compound & space group & functional & remark & result \\
\hline
cubic CrPTe & P2$_{1}$3 & r2SCAN and PBEsol+U & signs depend on the cell's orientation & piezoelectric tensor component e$_{14}$ 0.03 C/m² \\
monoclinic AgInAl$_{4}$Se$_{8}$ & C2 & r2SCAN+rVV10 and r2SCAN & signs depend on the cell's orientation & piezoelectric tensor component e$_{14}$ -0.06 C/m²; piezoelectric tensor component e$_{16}$ 0.17 C/m²; piezoelectric tensor component e$_{21}$ 0.16 C/m²; piezoelectric tensor component e$_{22}$ -0.09 C/m²; piezoelectric tensor component e$_{23}$ -0.15 C/m²; piezoelectric tensor component e$_{25}$ -0.05 C/m² \\